Be₂MnO₃ [Pbca, No. 61]; r2SCAN+U+rVV10 (remark: the magnetic order is undecided); net magnetic moment 0.00 μB per formula unit
Rb₃FeO₃ [P6₃/m, No. 176]; DFT (r2SCAN); net magnetic moment 5.00 μB per formula unit
CsVS₂ [C2/c, No. 15]; DFT (LDA); net magnetic moment 0.46 μB per formula unit
Ti₇Ge₁₆WO₄₈ [P1, No. 1]; hybrid DFT (HSE06) (remark: the magnetic order is undecided); net magnetic moment 2.00 μB per formula unit
Cu₂WO₄ [Fmm2, No. 42]; hybrid DFT (HSE06); net magnetic moment 0.00 μB per formula unit
RhCu₉Al₈ [P3̄m1, No. 164]; DFT (r2SCAN); net magnetic moment 0.00 μB per formula unit
V₄SeS₇ [P6₃mc, No. 186]; r2SCAN+rVV10; net magnetic moment 0.00 μB per formula unit
CuPO₃ [I4̄, No. 82]; hybrid DFT (HSE06); net magnetic moment 0.00 μB per formula unit
ZnInIO₆ [P321, No. 150]; HSE06+D3; net magnetic moment 0.00 μB per formula unit
rock-salt GeSe [Fm-3m]; DFT (r2SCAN); net magnetic moment 0.00 μB per formula unit
HgZnAs₄ [P2₁/c, No. 14]; hybrid DFT (HSE06); net magnetic moment 0.00 μB per formula unit
LiRuBr₄ [I4̄, No. 82]; r2SCAN0 (remark: doubtful: a missing or small moment may come from starting with too little spin, or none; another spin order may be lower); net magnetic moment 1.00 μB per formula unit